Computed values

| Compound | Symmetry | Theory | Result |
|---|---|---|---|
| BiSbSTe₂ | R3m, no. 160 | PET-OMAD-S+D3(BJ) (machine-learned potential) | volume of the conventional unit cell (hexagonal axes) 417.8 Å³; number of atoms in the cell 15 |
| Ta2Mn | I4/mmm | DFT-PBEsol | unit cell volume 91.12 Å³; number of formula units Z 2 |
| ZnCd₄S₃Se₂ | R3m, no. 160 | DFT (r2SCAN) | unit-cell volume (hexagonal axes) 767.0 Å³; number of formula units Z 3; volume per atom 25.57 Å³ |
| Au₃Sn₆BiSb₂ | C2/m, no. 12 | hybrid DFT (HSE06) | cell volume V (24 atoms) 623.6 Å³ |
| Cs₂BaEuI₆ | R3, no. 146 | DFT-PBE | cell volume (hexagonal axes, Z = 3) 1732 Å³ |
| AgCuCdGeSe₂S₂ | C2, no. 5 | AM05+U | conventional cell volume (16 atoms) 360.9 Å³ |
| CaAgTeI | C2/m, no. 12 | r2SCAN+D3(BJ) | unit cell volume (16 atoms) 515.2 Å³ |
| La₂SbBr₂ | P3̄m1, no. 164 | r2SCAN+rVV10 | unit cell volume (5 atoms) 173.4 Å³ |
| C₂₆H₃₈CuN₄O₈ | P1, no. 1 | r2SCAN+rVV10 | cell volume 682.2 Å³; number of formula units Z 1 |
| Bi₄InTe₇ | P3̄m1, no. 164 | r2SCAN+rVV10 | unit cell volume (Z = 1) 409.2 Å³ |
| iron monoaluminide | Imma, no. 74 | r2SCAN+rVV10 | unit cell volume 101.1 Å³; number of atoms in the cell 8; volume per atom 12.63 Å³ |
| Ir₄Cd₃Si | I4/mmm, no. 139 | DFT (r2SCAN) | unit-cell volume 248.9 Å³; number of formula units Z 2 |